First-principles data

Within TASK, CsRbKSb [F-43m, No. 216] is found to have an average electron effective mass of 0.42 mₑ.